Simulation summary

- SnPbSi2O8 (C2/m): PBEsol lowest optical phonon frequency at Γ (imaginary shown as negative) 91.63 1/cm, average linear thermal expansion coefficient at room temperature 5.248 ×10⁻⁶ K⁻¹, Grüneisen parameter at room temperature 1.216, Cp(300 K) 212.9 J/(mol K), standard entropy at 298.15 K 189.0 J/(mol K)
- FeB-type hafnium monoboride (HfB) (Pnma): r2SCAN lowest optical phonon frequency at Γ (imaginary shown as negative) 128.8 1/cm, average linear thermal expansion coefficient at room temperature 5.755 ×10⁻⁶ K⁻¹, Grüneisen parameter at room temperature 1.398, Cp(300 K) 39.86 J/(mol K), standard entropy at 298.15 K 43.46 J/(mol K)
- VSe (vanadium(II) selenide) (P-6m2): r2SCAN lowest optical phonon frequency at Γ (imaginary shown as negative) 294.2 1/cm, average linear thermal expansion coefficient at room temperature 10.13 ×10⁻⁶ K⁻¹, in-plane (⊥ c) coefficient of linear thermal expansion at room temperature 9.989 ×10⁻⁶ K⁻¹, linear expansion coefficient α∥c at room temperature 10.43 ×10⁻⁶ K⁻¹, Grüneisen parameter at room temperature 1.727, Cp(300 K) 47.32 J/(mol K)
- orthorhombic barium difluoride (BaF2) (Pnma): PET-OMAD-S (machine-learned potential) lowest optical phonon frequency at Γ (imaginary shown as negative) 37.59 1/cm, average linear thermal expansion coefficient at room temperature 24.42 ×10⁻⁶ K⁻¹, Grüneisen parameter at room temperature 1.837, Cp(300 K) 72.81 J/(mol K), standard entropy at 298.15 K 101.10 J/(mol K) [lab value: BaF2 (Fm-3m): Grüneisen parameter = 1.8, heat capacity = 71.1 J/(mol K) (300.7 K), standard entropy = 96.4 J/(mol K) (298 K)]
- BaScCuTe3 (Cmcm): PBEsol lowest optical phonon frequency at Γ (imaginary shown as negative) 40.51 1/cm, average linear thermal expansion coefficient at room temperature 16.33 ×10⁻⁶ K⁻¹, Grüneisen parameter at room temperature 1.493, Cp(300 K) 148.68 J/(mol K), standard entropy at 298.15 K 263.10 J/(mol K)
- CdBeSe2 (I-42d): r2SCAN lowest optical phonon frequency at Γ (imaginary shown as negative) 60.96 1/cm, average linear thermal expansion coefficient at room temperature 6.822 ×10⁻⁶ K⁻¹, Grüneisen parameter at room temperature 0.791, Cp(300 K) 89.28 J/(mol K), standard entropy at 298.15 K 128.60 J/(mol K)
- GeSi7 (R3): r2SCAN lowest optical phonon frequency at Γ (imaginary shown as negative) 141.1 1/cm, average linear thermal expansion coefficient at room temperature 2.706 ×10⁻⁶ K⁻¹, Grüneisen parameter at room temperature 0.391, Cp(300 K) 166.08 J/(mol K), standard entropy at 298.15 K 173.12 J/(mol K)
- Pt2CuAl (P4/mmm): PET-OMAD-S (machine-learned potential) lowest optical phonon frequency at Γ (imaginary shown as negative) 98.18 1/cm, average linear thermal expansion coefficient at room temperature 9.914 ×10⁻⁶ K⁻¹, Grüneisen parameter at room temperature 2.060, Cp(300 K) 95.56 J/(mol K), standard entropy at 298.15 K 136.68 J/(mol K)
- MoAl (Fd-3m): PBEsol lowest optical phonon frequency at Γ (imaginary shown as negative) 191.0 1/cm, average linear thermal expansion coefficient at room temperature 7.933 ×10⁻⁶ K⁻¹, Grüneisen parameter at room temperature 1.850, Cp(300 K) 45.32 J/(mol K), standard entropy at 298.15 K 50.40 J/(mol K)
- Pb3SnSe4 (Cmmm): PBEsol lowest optical phonon frequency at Γ (imaginary shown as negative) 35.66 1/cm, average linear thermal expansion coefficient at room temperature 18.64 ×10⁻⁶ K⁻¹, Grüneisen parameter at room temperature 2.089, Cp(300 K) 203.20 J/(mol K), standard entropy at 298.15 K 394.72 J/(mol K)
- CdIn2SiO6 (R-3): PBEsol lowest optical phonon frequency at Γ (imaginary shown as negative) 97.19 1/cm, mean clamped-ion dielectric constant 4.803, average linear thermal expansion coefficient at room temperature 4.580 ×10⁻⁶ K⁻¹, Grüneisen parameter at room temperature 0.772, Cp(300 K) 190.4 J/(mol K), standard entropy at 298.15 K 196.6 J/(mol K)
- OsB (P-6m2): PBEsol lowest optical phonon frequency at Γ (imaginary shown as negative) 586.8 1/cm, average linear thermal expansion coefficient at room temperature 4.305 ×10⁻⁶ K⁻¹, in-plane (⊥ c) coefficient of linear thermal expansion at room temperature 4.448 ×10⁻⁶ K⁻¹, linear expansion coefficient α∥c at room temperature 4.017 ×10⁻⁶ K⁻¹, Grüneisen parameter at room temperature 1.660, Cp(300 K) 36.98 J/(mol K)